Simulation summary

- potassium lutetium aluminum oxide K2LuAlO4 (P2/m): MACE-MPA-0+D3(BJ) (machine-learned potential) lowest optical phonon frequency at Γ (imaginary shown as negative) 50.13 cm^-1
- U-V-Mo-Tc compound U8VMo2Tc (Pmmm), (011) surface: DFT-LDA E_surf 2.5 J/m2
- Ti-Nb compound Ti5Nb3 (Pmm2): r2SCAN meta-GGA slope of ln(magnetic moment) vs. ln(volume) 2.80, incompressibility K 120 GPa
- Y-Mg-Pd compound YMg5Pd6 (Cmmm), (001) surface: r2SCAN meta-GGA E_surf 1.1 J/m2
- yttrium silver zirconium sulfide YAgZrS4 (Imma): r2SCAN meta-GGA highest polar longitudinal optical phonon frequency 352 cm^-1
- half-Heusler FeTiSb, double counting: fixed, bands: r2scan, kelvin: 600: r²SCAN+DMFT at 600 K with a fixed double counting proportion of states on the magnetic ions at the poorer edge of the DMFT band gap, defined as 0 if the gap is absent or set by a broad band 0.00 %
- NaPbVF6 (P-31c): r²SCAN+U principal EFG component V_zz at the Na site 0.60 ×10²¹ V/m², Na-site field-gradient asymmetry parameter 0.00, magnitude of e²qQ/h at the Na site 1.52 MHz, highest zero-field quadrupole resonance frequency of the Na nuclei 0.760 MHz, principal EFG component V_zz at the Pb site -1.88 ×10²¹ V/m², Pb-site field-gradient asymmetry parameter 0.00
- potassium silver ruthenium oxide KAgRu2O8 (C2/m): r2SCAN meta-GGA ΔE_f -0.9 eV/atom
- amorphous O63.64Zr18.18Al18.18, interstitial carbon atom, average over sites: HSE06 hybrid DFT (remark: this method missed its lab check; a learned potential made the glass) vertical level position in the gap measured from E_V, charge change +3 to +4 0.76 eV, E_CBM − ε_vert(+3→+4) 4.47 eV, vertical level position in the gap measured from E_V, charge change +1 to +2 1.76 eV, E_CBM − ε_vert(+1→+2) 3.51 eV, vertical level position in the gap measured from E_V, charge change +1 to 0 4.73 eV, E_CBM − ε_vert(+1→0) 0.54 eV
- Y-Pd-Au compound YPd2Au5 (Pbam): r2SCAN meta-GGA interband ε_2 at 3 eV 12, interband ε_2 at 5 eV 6.5
- trigonal barium silicide (P-3m1), +1.5% equibiaxial strain in (0001), other strain components zero: r2SCAN meta-GGA phonon-limited basal-plane resistivity at room temperature 30.51 micro-ohm cm, c-axis electron-phonon resistivity at room temperature 56.76 micro-ohm cm, EPC constant λ 0.358, average distance an electron travels between collisions at room temperature 8.650 nm
- ordered Sr0.5Ca0.5S (R-3m): r²SCAN and r²SCAN+rVV10 highest polar longitudinal optical phonon frequency 329 cm^-1
- In-Ga-Bi compound InGa14Bi (Amm2): r2SCAN meta-GGA DOS at E_F with SOC 0.40 per eV per atom
- TeSe5 (C2): HSE06+SOC undoped electrical conductivity over relaxation time along the best-conducting direction at 900 K 0.0069 ×10¹⁸ per Ω m s, second-largest eigenvalue of the σ/τ tensor at zero doping and 900 K 0.0031 ×10¹⁸ per Ω m s, undoped conductivity-to-relaxation-time ratio in the third most conductive principal direction at 900 K 0.0030 ×10¹⁸ per Ω m s
- VP2S6 (P1): HSE06 hybrid DFT computed E_g (direct) 1.32 eV
- tau-manganese aluminum (P4/mmm), at T = 600 K: r2SCAN meta-GGA (remark: metallic, and in good metals electrons carry most of the heat; by PBEsol, their part is 52 W/(m K) at 300 K; the lattice part leaves out scattering by electrons, so may be too high) κ_ph 12 W/(m·K), isotopically pure lattice thermal conductivity 12 W/(m·K), lattice thermal conductivity at a crystallite size of 100 nm 10 W/(m·K), lattice thermal diffusivity (D_lat) 4.2 mm²/s, isochoric heat capacity per unit volume 2.89 MJ/(m³ K), heat-capacity-weighted anharmonic linewidth (% of frequency) 1.4
- lanthanum yttrium sulfide LaYS2 (R-3m): PET-MAD-S 1.6 (machine-learned potential) atomic volume 23 A^3/atom
- rubidium holmium uranium sulfide Rb3Ho3US8 (R-3m): HSE06 hybrid DFT (remark: 4f levels left out) computed band gap 2.8 eV
- lithium lanthanum selenide Li3LaSe3 (R-3): HSE06 hybrid DFT computed band gap 3.4 eV
- MgMoN2(10-12) [P63/mmc] on top of BaTiO3(100) [P4mm]: r²SCAN+rVV10 work of separation per unit area 1.67 J/m2, shortest distance across the interface 1.93 Å, interfacial dipole 0.25 eV
- ZnPtF6 (R-3): DFT (PBEsol) Debye temperature from elastic constants 282.7 K
- calcium gold antimonide CaAuSb (P63mc), conduction-band electrons: r²SCAN+SOC (remark: The undoped crystal's own electrons and holes change the coefficient by 10 μV/K or more up to 10¹⁹ per cm³ at 300 K, up to 10²⁰ at 600 K and up to 10²⁰ at 900 K, and the second set's often at heavier doping and lower temperature too. Those values, of which some even have their sign reversed, hang on the overlap, and on giving electrons and holes the same relaxation time. r2SCAN can close a real gap) peak relaxation-time-normalized power factor at room temperature 12 ×10¹⁰ W/(m K² s)
- tantalum platinum selenide Ta2Pt3Se8 (Pbam), platinum self-interstitial: r²SCAN with HSE06 band edges number of singly occupied orbitals in the +1 charge state 1, number of singly occupied orbitals in the 0 charge state 0.00
- manganese hafnium arsenide MnHfAs2 (P-3m1), phosphorus incorporated on the arsenic sublattice (next to 6 Hf), dopant: P, 6.25%: PBEsol+DMFT largest persistent d-electron local moment in the paramagnet 3.117 μB, maximum instantaneous local moment of a d shell 3.360 μB
- V on BAs(001): r²SCAN with HSE06 band edges (remark: this method failed a lab check: a barrier's change between two contacts on one III–V crystal; this method failed a lab check: a barrier's change between two nitrides or other such compounds on Si or Ge) E_c − E_F at the interface 0.85 eV, E_F − E_v at the interface 0.91 eV
- Sc-Rh-Cu compound Sc6Rh5Cu (Immm): r2SCAN meta-GGA bare plasma frequency ω_pl 4.12 eV, square root of the mean-square Fermi velocity 4.66 ×10⁵ m/s, resistivity–mean free path product (ρλ) 14.4 ×10⁻¹⁶ Ω m², lowest plasma frequency ω_p 3.27 eV, plasma frequency along the direction where it is highest 4.50 eV, resistivity × MFP along the best axis 12.6 ×10⁻¹⁶ Ω m²
- ordered Cd0.2Hg0.8Se0.2S0.4Te0.4 (Cm): HSE06 hybrid DFT energy relative to the composition-weighted average of CdHg4Se3Te2 and CdHg4S3Te2 in their Cm forms -0.718 meV per atom
- Ti4SiB6 (Cmmm): r2SCAN meta-GGA density 4.51 g cm⁻³, ΔE vs. competing phases 121 meV per atom, crystal binding energy relative to isolated atoms 6.44 eV/atom, density of states at the Fermi level 0.34 per eV per atom
- Ti-Nb-Pd compound Ti2NbPd (P4/mmm): r2SCAN meta-GGA ΔE_f -0.3 eV/atom
- ordered Ga0.5Al0.5Sb (I-42d): r2SCAN meta-GGA density 4.85 g cm⁻³, ΔE vs. competing phases 3 meV per atom, crystal binding energy relative to isolated atoms 3.12 eV/atom
- RhIn6 (P4/mmm): r2SCAN meta-GGA distance between the nearest rhodium and indium atoms 2.76 Å, nearest-neighbour spacing d(In–In) 3.08 Å
- MoCsH2Br8 (P-1): r²SCAN+U+rVV10 spontaneous magnetization 0.034 T